First-principles data

r2SCAN run on FePtV6 (space group Pm-3) finished: T_CW = -137 K, magnon bandwidth = 73 meV
r²SCAN+U run on Ni2O5S (space group C2/m) finished: T_CW = 19 K
r2SCAN run on CrRh2 (space group P6_3/mmc) finished: T_CW = -1440 K
r2SCAN run on IrO12Y6 (space group R-3) finished: T_CW = -11 K
r²SCAN+U run on Al2MnO8W (space group Cmmm) finished: T_CW = -20 K
r²SCAN+U run on CoK2O6Pt2 (space group C2/m) finished: T_CW = 0.90 K
r²SCAN+U run on GeMnO6Ti (space group P4_2nm) finished: T_CW = 5.0 K
r²SCAN+U run on NiO6TeTi (space group P-31c) finished: T_CW = -18 K
r²SCAN+U run on GeO4V (space group I4_1md) finished: T_CW = -1.9 K
r²SCAN+U run on BNiO5Sb (space group C2/c) finished: T_CW = -7.1 K
r²SCAN+U run on F6FeNaRb2 (space group Fm-3m) finished: T_CW = -4.2 K
r2SCAN run on SiV3Zr2 (space group P6_3/mmc) finished: T_CW = -284 K
r²SCAN+U run on KMo2O2(PO4)(P2O7) (space group C2/c) finished: T_CW = 1.8 K
r²SCAN+rVV10 run on Cl6SrTc (space group R-3) finished: T_CW = -37 K
r2SCAN run on Be4MnSe5 (space group I-4) finished: T_CW = -14 K
r²SCAN+U run on FeO6Sr2Ta (space group P2_1/c) finished: T_CW = -106 K
r2SCAN run on Fe2NP2Sr2 (space group C2/m) finished: T_CW = -1520 K
r²SCAN+U+rVV10 run on CsRbFe2Cl8 (space group C2/m) finished: T_CW = -2.1 K
r²SCAN+rVV10 run on LiCrP2Se6 (space group C2) finished: T_CW = 68 K